| formula | symmetry | method | result |
|---|---|---|---|
| platinum ditelluride (PtTe2) | I4/mmm | r2SCAN+rVV10 | unit cell volume 315.9 Å³; number of atoms in the cell 12 |
| Hf2Te5Se | Pm | r2SCAN+D3(BJ) | cell volume V 226.1 Å³; number of formula units Z 1 |
| Ge4 Sc2 Zr3 | Pnma | DFT-r2SCAN | volume of the unit cell (36 atoms) 713.5 Å³; volume per atom 19.82 Å³ |
| Sr2CaS3 | P-3m1 | r2SCAN+rVV10 | volume of the conventional unit cell 154.3 Å³; number of formula units Z 1 |
| Nb2 O6 Ru1 | P4_2/mnm | DFT-r2SCAN | unit cell volume (18 atoms) 206.3 Å³ |
| Ga2 Si1 Te1 | I-42d | PET-OMAD-S+D3(BJ) (machine-learned potential) | cell volume V 392.9 Å³; number of formula units Z 4 |
| S3 Sc1 Tl3 | P2_1/m | r2SCAN+rVV10 | cell volume 365.4 Å³; number of atoms in the cell 14 |
| Ga4 Ir2 Mg1 | P4/mmm | DFT-r2SCAN | cell volume 110.0 Å³; number of formula units Z 1; volume per atom 15.72 Å³ |
| Mg8TaNb3O18 | P3 | DFT-PBEsol | unit-cell volume 322.0 Å³; number of formula units Z 1; volume per atom 10.73 Å³ |
| Ca2 O4 Pd1 | Cmmm | SevenNet-l3i5 (machine-learned potential) | conventional cell volume 207.7 Å³; number of atoms in the cell 14 |
| ordered BaPd3Ga0.5Al0.5 | R-3 | PET-OMat-S (machine-learned potential) | volume of the unit cell (hexagonal axes) 664.5 Å³; number of atoms in the cell 30 |
| Al7 In1 N8 | P3m1 | DFT-PBE | unit cell volume 179.7 Å³; number of formula units Z 1 |